When CoIr2Ge4 (space group C2/m) is calculated with r2SCAN meta-GGA, the cobalt 3d density of states at the Fermi energy per eV per cobalt atom is 0.64, the iridium 5d density of states at the Fermi energy per eV per iridium atom is 0.52, the germanium 4s density of states at the Fermi energy per eV per germanium atom is 0.037 and the germanium 4p density of states at the Fermi energy per eV per germanium atom is 0.30.
We ran r2SCAN+rVV10 on UP2S7 (space group Fddd) (300 K) and found that its percentage ratio of third-order to harmonic forces under classical thermal sampling is 16, its percent 4-phonon contribution to τ⁻¹ of heat-carrying phonons is 8 and its percentage contribution of tunneling to thermal conductivity is 9.
When alpha-HfSb2 is calculated with r2SCAN meta-GGA, the hafnium 5d density of states at the Fermi energy per eV per hafnium atom is 0.21, the antimony 5s density of states at the Fermi energy per eV per antimony atom is 0.011 and the antimony 5p density of states at the Fermi energy per eV per antimony atom is 0.12.
When Na2Mg2Si2O7 (space group P-31m) is calculated with r2SCAN meta-GGA, the net spin moment is 0.00 μB per atom.
When Ca4Pd2Au3 (space group P-3m1) is calculated with r2SCAN meta-GGA, the Re(ε) at 633 nm is -10 and the imaginary permittivity ε″ at 633 nm is 11.
We ran r2SCAN+rVV10 on BiSnNb2S4 (space group P-3m1) and found that its ρ is 6.26 g/cm^3, its formation energy with respect to competing phases is 50 meV atom⁻¹, its E_coh per atom is 4.93 eV atom⁻¹ and its electronic DOS g(E_F) is 0.39 per eV per atom.
When Zr2Ti3C4N (space group Immm) is calculated with SCAN+rVV10 (remark: doubtful: it includes the strain energy of another functional's geometry), the enthalpy of formation is -1.21 eV atom⁻¹.
When Ba4Co2Se4I5 (space group I4/m) is calculated with r2SCAN+rVV10, the mean atoms-in-molecules (AIM) charge on Ba is 1.50 e, the mean atoms-in-molecules (AIM) charge on Co is 0.62 e, the mean atoms-in-molecules (AIM) charge on Se is -0.87 e and the mean atoms-in-molecules (AIM) charge on I is -0.75 e.
We ran r2SCAN+rVV10 on InGa2N3 (space group Cmc2_1) and found that its net spin moment is 0.00 μB per atom.
We ran r2SCAN+U on BiMn2O2(PO4) (space group Pnma) and found that its E above hull is 0.0 meV atom⁻¹, its ρ is 5.61 g/cm^3 and its spin-orbit-corrected formation energy per atom is -2.113 eV atom⁻¹.
We ran r2SCAN meta-GGA on the 189Os Mössbauer spectrum of Yb2MgOsO6 (space group R-3) and found that its Os IS (vs. 189Ir source) is 0.02 mm/s.
When Y3RuZn2 (space group P4/mmm) is calculated with r2SCAN meta-GGA (remark: metallic, and in good metals electrons carry most of the heat), the electronic thermal conductivity from the Wiedemann–Franz law at room temperature is 22 W m⁻¹ K⁻¹, the Pugh ratio (K/G) is 2.00, the longitudinal wave speed c_L is 4.50 km/s, the S-wave velocity V_S is 2.46 km/s, the mean acoustic wave velocity is 2.75 km/s, the Debye temperature (Θ_D) is 293 K and the amorphous limit of the lattice thermal conductivity is 0.68 W m⁻¹ K⁻¹.
When Rh2AlGa (space group Fm-3m) (1 + 1 superlattice) is calculated with r2SCAN meta-GGA, the cell volume per atom is 13.4 Å3/atom.
When K2TlUCl6 (space group C2/m) is calculated with r2SCAN+U, the CBM effective mass is 1.50 mₑ.
When Sn5Ge4Si3 (space group Cm) is calculated with r2SCAN meta-GGA, the min. optical phonon freq. at Γ (imag. as negative) is 30.39 1/cm.
When CuSbOSe (space group Aem2) is calculated with HSE06 hybrid DFT, the theoretical E_g is 1.40 eV.
When CaW2Al4 (space group I4/mmm) is calculated with r2SCAN meta-GGA, the tungsten 5d occupation number per atom is 5.2, the E_F-referenced center of mass of the occupied W 5d partial DOS is -2.27 eV, the aluminum 3p occupation number per atom is 2.4 and the E_F-referenced center of mass of the occupied Al 3p partial DOS is -3.20 eV.
We ran r2SCAN+rVV10 on SrSn(010)/Au(111) and found that its ideal work of separation is 1.53 J/m^2, its smallest cross-interface atomic separation is 2.88 Å and its Φ(film) − Φ(substrate) is -3.26 eV.
When RaSb2F12 (space group C2) is calculated with r2SCAN+rVV10, the cell volume per atom is 15.8 Å3/atom.
When Co3Sb4O6F6 (space group R3) is calculated with r2SCAN+U, the valence-band separation E_v1 − E_v2 within the VBM spin channel is 0.00 eV.
We ran OFR2 on the (101) surface of MoRh3Zn2 (space group P4/mmm) (10.9 Å film) (remark: doubtful: it includes the strain energy of another functional's geometry) and found that its γ_surf is 2.27 J/m^2.
We ran HSE06 hybrid DFT on the (101) surface of Hg2SiS4 (space group I-42m) (10.1 Å film) and found that its surface ionization potential is 6.85 eV.
When NiRhCu2 (space group P4mm) is calculated with r2SCAN meta-GGA, the Im ε_inter at ħω = 0.5 eV is 85, the Im ε_inter at ħω = 0.75 eV is 83, the Im ε_inter at ħω = 1 eV is 60, the Im ε_inter at ħω = 1.25 eV is 48, the Im ε_inter at ħω = 1.5 eV is 36 and the Im ε_inter at ħω = 2 eV is 22.
When Sr3Pt (space group P6322) is calculated with r2SCAN meta-GGA, the degree of elongation of the equilibrium particle shape is 1.13, the flatness of the Wulff construction is 1, the fractional area of the dominant set of symmetry-equivalent faces on the Wulff polyhedron is 26 %, the weighted surface energy of the Wulff shape is 0.54 J/m^2, the nanoparticle formation energy (size 5 nm) is -0.392 eV atom⁻¹ and the sphericity of the Wulff shape is 0.97.